DFT results

Task: estimate the PET-MAD-S 1.6 (machine-learned potential) result for Cd6BeSe5Te2 (R3m).
Answer: volume of the unit cell (hexagonal axes, 42 atoms) 1209 Å³

Q: What does PET-OMat-S (machine-learned potential) give for CuV (Pm-3m)?
A: The volume of the unit cell is 25.99 Å³ and the number of formula units Z is 1.

Task: estimate the optB88-vdW result for anatase HfO2 (I41/amd).
Answer: volume of the unit cell (12 atoms) 170.2 Å³

Q: What does DFT (r2SCAN) give for In3PtSr3 (C2/m)?
A: The volume of the unit cell is 869.1 Å³ and the number of atoms in the cell is 28.

Task: estimate the DFT (r2SCAN) result for CuYSi (P-6m2) (remark: doubtful: it relaxed to a cell whose proportions differ from the given one's by over 8%).
Answer: volume of the unit cell 56.47 Å³ and number of formula units Z 1

Q: What does DFT (r2SCAN) give for Rh2Hf2LuSb3 (Imm2)?
A: The volume of the unit cell is 360.3 Å³, the number of formula units Z is 2 and the volume per atom is 22.52 Å³.

Task: estimate the DFT (r2SCAN) result for Mg8Si3GeO16 (Pm).
Answer: volume of the unit cell (28 atoms) 291.6 Å³ and volume per atom 10.41 Å³

Q: What does DFT-PBEsol give for Cd3Be2SSe4 (R3m)?
A: The volume of the unit cell (hexagonal axes) is 685.1 Å³ and the number of formula units Z is 3.

Q: What does MACE-MPA-0+D3(BJ) (machine-learned potential) give for BaH2 (P63/mmc)?
A: The volume of the unit cell is 99.46 Å³ and the number of atoms in the cell is 6.

Q: What does SevenNet-0 (machine-learned potential) give for Mg2PdH4 (I4/mmm)?
A: The volume of the unit cell (14 atoms) is 125.7 Å³ and the volume per atom is 8.976 Å³.

Task: estimate the rSCAN result for SrSbO3 (C2/m).
Answer: volume of the unit cell (20 atoms) 285.2 Å³

Q: What does DFT (r2SCAN) give for Pt2NiAl (Fm-3m)?
A: The volume of the unit cell (16 atoms) is 217.3 Å³.

Task: estimate the DFT (r2SCAN) result for Cr2B3 (Cmcm).
Answer: volume of the unit cell (20 atoms) 154.9 Å³ and volume per atom 7.745 Å³

Task: estimate the r2SCAN-L result for B11 CuTi.
Answer: volume of the unit cell 57.04 Å³, number of formula units Z 2 and volume per atom 14.26 Å³

Task: estimate the PET-OMAD-S (machine-learned potential) result for CaGe (Cmcm).
Answer: volume of the unit cell 191.9 Å³ and number of formula units Z 4

Q: What does DFT-PBEsol give for Si3GeSn2 (P3m1)?
A: The volume of the unit cell is 150.1 Å³, the number of formula units Z is 1 and the volume per atom is 25.02 Å³.

Q: What does DFT (r2SCAN) give for Na3Ag2H5 (C2/m) (remark: doubtful: two programs disagree under PBEsol)?
A: The volume of the unit cell is 334.1 Å³ and the number of formula units Z is 2.

Task: estimate the PET-OMat-S (machine-learned potential) result for ZnMgCl2 (C2/m).
Answer: volume of the unit cell 238.8 Å³ and number of formula units Z 2

Q: What does DFT (r2SCAN) give for Fe2VTa (P4/mmm)?
A: The volume of the unit cell (4 atoms) is 54.04 Å³.

Task: estimate the DFT-PBEsol result for PbLu3C (Pm-3m).
Answer: volume of the unit cell (Z = 1) 105.1 Å³ and volume per atom 21.02 Å³

Task: estimate the DFT (LDA) result for Cu3AuPt2 (P4/mmm).
Answer: volume of the unit cell (6 atoms) 78.79 Å³

Task: estimate the PET-OMat-S (machine-learned potential) result for FeTiP (P-62m).
Answer: volume of the unit cell (9 atoms) 110.2 Å³

Task: estimate the DFT (LDA) result for MgZnCdSnSe4 (I-4).
Answer: volume of the unit cell 445.3 Å³, number of formula units Z 2 and volume per atom 27.83 Å³

Q: What does HISS give for Zn5Mg2S7 (R3m)?
A: The volume of the unit cell (hexagonal axes) is 856.2 Å³, the number of atoms in the cell is 42 and the volume per atom is 20.39 Å³.

Task: estimate the DFT (LDA) result for ZnHgCdMgTe4 (I-4).
Answer: volume of the unit cell 502.9 Å³ and number of formula units Z 2

Q: What does DFT (r2SCAN) give for K2NaCoC6N6 (P2_1/c)?
A: The volume of the unit cell is 537.6 Å³ and the number of atoms in the cell is 32.

Task: estimate the DFT (LDA) result for SnHfO4 (Cmmm).
Answer: volume of the unit cell (Z = 2) 144.7 Å³

Task: estimate the PET-MAD-S 1.6 (machine-learned potential) result for W4V4Hf (Imm2).
Answer: volume of the unit cell 278.1 Å³ and number of atoms in the cell 18

Task: estimate the GFN1-xTB (tight binding) result for SnSi4Ge5 (R3m).
Answer: volume of the unit cell (hexagonal axes) 720.2 Å³, number of atoms in the cell 30 and volume per atom 24.01 Å³

Task: estimate the vdW-DF3-opt1 result for Cu2LiSbS4 (I-42m).
Answer: volume of the unit cell 316.6 Å³ and number of atoms in the cell 16

Q: What does DFT (r2SCAN) give for Ti3Al (P63/mmc)?
A: The volume of the unit cell is 132.5 Å³, the number of atoms in the cell is 8 and the volume per atom is 16.56 Å³.

Task: estimate the r2SCAN+rVV10 result for Bi2Se3 (Pnnm).
Answer: volume of the unit cell 570.4 Å³ and number of formula units Z 4